Simulation summary

## CoMnP2 [No. 31]
DFT (r2SCAN) results
magnetic moment: 0.00 μB per formula unit

## KCu8Se8 [Cmmm]
DFT (r2SCAN) results
magnetic moment: 0.00 μB per formula unit

## TlAgTi4(PO4)6 [R-3]
hybrid DFT (HSE06) results
magnetic moment: 0.00 μB per formula unit

## Mn2BaF6 [No. 162]
HLE17 results
magnetic moment: 10.00 μB per formula unit

## InLa2N [No. 63]
hybrid DFT (HSE06) results
magnetic moment: 0.00 μB per formula unit

## Zr2Mn3Ge [R-3m]
DFT (r2SCAN) results
magnetic moment: 1.66 μB per formula unit

## Fe3W4 [No. 191]
DFT (r2SCAN) results
magnetic moment: 0.00 μB per formula unit

## GeNF [No. 198]
DFT (r2SCAN) results
magnetic moment: 0.00 μB per formula unit

## Mo2Tb2C3 [No. 12]
DFT (r2SCAN) results
remark: 4f moments left out
magnetic moment: 0.00 μB per formula unit

## InFe7CN [No. 131]
HISS results
remark: doubtful: the cells may be in different spin or electronic states, so their differences needn't come from the stated change; another spin order may be lower
magnetic moment: 18.50 μB per formula unit

## Ir2HgLiTe4 [No. 164]
DFT (r2SCAN) results
magnetic moment: 0.00 μB per formula unit

## Sr2NaIO6 [No. 14]
r2SCAN+rVV10 results
magnetic moment: 0.00 μB per formula unit

## Co3PtN [Pm-3m]
vdW-DF-cx results
magnetic moment: 4.98 μB per formula unit

## MnTl3F5 [No. 193]
r2SCAN+U results
magnetic moment: 0.00 μB per formula unit

## Rb2VSe2S [C2/m]
r2SCAN+rVV10 results
magnetic moment: 0.00 μB per formula unit

## VMoWSe6 [No. 8]
BEEF-vdW results
remark: another spin order may be lower
magnetic moment: 0.80 μB per formula unit

## Mn2Nb [No. 194]
DFT (r2SCAN) results
magnetic moment: 0.00 μB per formula unit

## V2NbHfO8 [No. 3]
DFT (PBE) results
remark: another spin order may be lower
magnetic moment: 3.0 μB per formula unit

## VTiO4 [No. 31]
DFT (PBE) results
magnetic moment: 1.00 μB per formula unit

## Os2Er7Po2 [No. 44]
DFT (r2SCAN) results
remark: 4f moments left out; the magnetic order is undecided
magnetic moment: 1.16 μB per formula unit

## CuRbO2 [No. 63]
DFT (r2SCAN) results
magnetic moment: 0.00 μB per formula unit

## wurtzite GaAs
r2SCANh results
magnetic moment: 0.00 μB per formula unit

## CrMoS6 [No. 225]
DFT (PBE) results
remark: another spin order may be lower
magnetic moment: 1.25 μB per formula unit

## TiRuO4 [Cmmm]
SCAN results
magnetic moment: 0.00 μB per formula unit

## Ga5Zn3Ca6 [No. 25]
r2SCAN+rVV10 results
magnetic moment: 0.00 μB per formula unit

## RuCoO3 [No. 161]
DFT (r2SCAN) results
remark: not the ground state
magnetic moment: 5.0 μB per formula unit

## Ni2Fe [No. 164]
DFT (r2SCAN) results
magnetic moment: 4.23 μB per formula unit

## LiB3O5 [No. 4]
DFT (r2SCAN) results
magnetic moment: 0.00 μB per formula unit

## NiCoFe2B2 [No. 8]
revPBE results
remark: another spin order may be lower
magnetic moment: 5.28 μB per formula unit

## ULiN2 [No. 141]
DFT (PBE) results
magnetic moment: 1.0 μB per formula unit

## Mn3CrLi4O8 [No. 2]
PBE+U results
remark: another spin order may be lower
magnetic moment: 1.01 μB per formula unit

## MnGeO3 [No. 15]
DFT-LDA results
remark: not the ground state
magnetic moment: 5.0 μB per formula unit